{"formula": "gadolinium metaborate", "sg": "C2/c", "xc": "HSE06", "high-frequency dielectric constant": 3.08, "refractive index": 1.76, "linear birefringence": 0.087, "electronic zero-frequency reflectivity R(0)": 0.075, "αel [Å³ per formula unit]": 9.58}
{"formula": "ScZr3Zn8", "sg": "P3m1", "xc": "r2SCAN", "site-resolved magnetic moment (Sc) [Bohr magnetons]": 0.54}